Simulation summary

film of trigonal Sb₂Te(0001) on rhombohedral Bi₂Te₂Se(0001) by r²SCAN+rVV10 -> shortest distance across 3.63 Å, interface dipole -0.106 eV